DFT results

| Compound | Space group | Functional | Unit-cell volume (hexagonal axes) [Å³] | Number of formula units Z |
|---|---|---|---|---|
| rhombohedral In$_3$Ga$_2$P$_4$Sb | R3m, rhombohedral | r²SCAN+SOC | 755.8 | 3 |